First-principles data

formula & space group & method & remark & result \\
\hline
InGa3SbAs3 & Pm & PBEsol & - & conventional cell volume 203.2 Å³; number of atoms in the cell 8 \\
Al2 Pt1 Rh1 & P4/mmm, No. 123 & vdW-DF2 & - & conventional cell volume (Z = 1) 60.03 Å³; volume per atom 15.01 Å³ \\
As2 Si2 Ta1 Ti1 & P4mm, No. 99 & MS-PBEl & - & conventional cell volume (Z = 1) 94.67 Å³; volume per atom 15.78 Å³ \\
Ag7 Cu1 & Fm-3m, No. 225 & MACE-MPA-0 (machine-learned potential) & - & conventional cell volume (32 atoms) 556.2 Å³ \\
Al2 As1 P1 & C2, No. 5 & PBE & - & conventional cell volume 177.2 Å³; number of formula units Z 2; volume per atom 22.15 Å³ \\
Ga1 Y1 & Cmcm, No. 63 & LDA & - & conventional cell volume 179.4 Å³; number of atoms in the cell 8 \\
F1 Po1 Tl3 & Pm-3m, No. 221 & r²SCAN & - & conventional cell volume (Z = 1) 150.1 Å³; volume per atom 30.02 Å³ \\
C6 Mo2 Si3 Ta1 & P3m1, No. 156 & PBEsol & - & conventional cell volume (Z = 1) 139.8 Å³ \\
Co1 Cu2 S4 Si1 & Pc, No. 7 & PBEsol & not the ground state & conventional cell volume (Z = 2) 271.4 Å³ \\
F6 Pd1 Zr1 & R-3, No. 148 & PBEsol & doubtful: it relaxed to a cell whose proportions differ from the given one's by over 8% & conventional cell volume (hexagonal axes, Z = 3) 396.8 Å³ \\
Co2F7 & P1 & r²SCAN & - & conventional cell volume 109.7 Å³; number of formula units Z 1 \\
Bi1 Se1 Th1 & P4/nmm, No. 129 & PBEsol & - & conventional cell volume 162.9 Å³; number of atoms in the cell 6 \\